r²SCAN+U run on iron titanium oxide Fe9Ti7O24 [P1] finished: bulk modulus = 185 GPa
r2SCAN run on La4N2S3 [C2/c] finished: bulk modulus = 71 GPa
r2SCAN run on Sc-Rh-Pt-Zn compound Sc4RhPt2Zn [R-3m] finished: bulk modulus = 131 GPa
r2SCAN run on W-Co-Ir compound W2Co5Ir [Amm2] finished: bulk modulus = 255 GPa
r2SCAN run on La3YGe2C [Immm] finished: bulk modulus = 64 GPa
r2SCAN run on Ti5Ge2N8 [R-3m] finished: bulk modulus = 128 GPa
r²SCAN+rVV10 run on Y6Ge2AsTe3 [C2/m] finished: bulk modulus = 70 GPa
r2SCAN run on Y-Rh-Sn compound Y2Rh2Sn [C2/c] finished: bulk modulus = 109 GPa
r2SCAN run on La4Ti3O8S4 [C2] finished: bulk modulus = 96 GPa
r2SCAN run on rubidium sodium magnesium oxide RbNaMg3O4 [Cm] finished: bulk modulus = 84 GPa
MACE-MPA-0 (machine-learned potential) run on lithium iridium copper oxide LiIr2CuO6 [R3] finished: bulk modulus = 175 GPa
PBEsol run on LaAgN [P4/nmm] finished: bulk modulus = 102 GPa
r2SCAN run on iron molybdenum sulfide FeMo3S4 [P-1] finished: bulk modulus = 95 GPa
r2SCAN run on Mn-Co-Ga compound MnCoGa [I4mm] finished: bulk modulus = 157 GPa
PBEsol run on Si3Ge2Sn [I-4m2] finished: bulk modulus = 74 GPa
r2SCAN run on hcp lanthanum metal [P63/mmc] finished: bulk modulus = 25 GPa [lab value: La (dhcp, P63/mmc): bulk modulus 24.3 GPa]
r2SCAN run on Zr-Ga-Al compound ZrGaAl [Pnma] finished: bulk modulus = 119 GPa
SG4 run on Ir-Pb compound Ir7Pb [Fm-3m] finished: bulk modulus = 330 GPa
r²SCAN+rVV10 run on NH4AuBr3 [Pmc21] finished: bulk modulus = 22 GPa
PBEsol run on calcium magnesium germanide CaMgGe [F-43m] finished: bulk modulus = 44 GPa
r2SCAN run on yttrium aluminum oxide Y12Al3O5 [Ia-3d] finished: bulk modulus = 72 GPa
r2SCAN run on V-Mn-Ir compound V3MnIr4 [Cmmm] finished: bulk modulus = 255 GPa
r2SCAN run on tantalum tin oxide Ta7SnO [I-4m2] finished: bulk modulus = 213 GPa
MACE-MPA-0 (machine-learned potential) run on W-Mo-Rh-Ru compound WMoRhRu [Pmmm] finished: bulk modulus = 300 GPa
r²SCAN+rVV10 run on Pa-Sc-Tc compound PaScTc2 [Fm-3m] finished: bulk modulus = 170 GPa
r2SCAN run on lithium magnesium tantalum nitride LiMgTa2N4 [I-4m2] finished: bulk modulus = 234 GPa
r²SCAN+U run on Cu4FeTiO6 [Cm] finished: bulk modulus = 144 GPa
PBEsol run on copper indium aluminum telluride CuIn4AlTe8 [P-42m] finished: bulk modulus = 29 GPa
r2SCAN run on gold oxide AuO [P21/c] finished: bulk modulus = 90 GPa
PBEsol run on hafnium niobium nitride HfNbN [P4/mmm] finished: bulk modulus = 234 GPa
MACE-MPA-0 (machine-learned potential) run on WIr2Co [Cmcm] finished: bulk modulus = 366 GPa
r2SCAN run on Sc-Pt-Cu compound ScPt6Cu [P4/mmm] finished: bulk modulus = 229 GPa